| Crystal | Symmetry | Functional | Result |
|---|---|---|---|
| CdMgSTe | P3m1 | LDA | unit cell volume 111.6 Å³; number of formula units Z 1; volume per atom 27.89 Å³ |
| Al3NP2 | P3m1 | LDA | cell volume V (6 atoms) 98.83 Å³ |
| wurtzite cadmium sulphide | - | r2SCAN | unit-cell volume 101.4 Å³; number of formula units Z 2 |
| AlAs5Ga2In2 | Imm2 | PBEsol | unit-cell volume 495.0 Å³; number of formula units Z 2 |
| Bi4Sb | I4/mmm | PBE+D3 | unit cell volume (Z = 2) 304.9 Å³; volume per atom 30.49 Å³ |
| BBeMo | P63/mmc | PBEsol | volume of the unit cell (Z = 2) 54.90 Å³ |
| TiZr7 | P-6m2 | r2SCAN | unit cell volume 182.0 Å³; number of formula units Z 1 |
| AsMg2PSr | I4mm | LDA | unit cell volume (Z = 2) 221.0 Å³; volume per atom 22.10 Å³ |
| Cu5Ir3Ti8 | P4mm | HSE06 | conventional cell volume 233.0 Å³; number of atoms in the cell 16; volume per atom 14.56 Å³ |
| ZrPbTeSe6 | Cm | r2SCAN | volume of the unit cell 514.8 Å³; number of atoms in the cell 18 |
| FeIrMn2 | P4/mmm | r2SCAN | unit-cell volume 52.96 Å³; number of formula units Z 1 |
| CGe2Mo2Y2 | C2/m | r2SCAN | volume of the conventional unit cell (Z = 2) 253.1 Å³ |
| LaCu6Ge2 | P4/mmm | r2SCAN | unit-cell volume 137.2 Å³; number of atoms in the cell 9 |
| NiNpO8Sc2 | C2/m | r²SCAN+U | unit cell volume 289.4 Å³; number of atoms in the cell 24 |
| Rb3KGa4H4 | Pm | PBEsol | volume of the conventional unit cell (12 atoms) 274.7 Å³ |
| Ruddlesden-Popper Co2O7Sr3 | - | r²SCAN+U | unit cell volume 296.6 Å³; number of formula units Z 2 |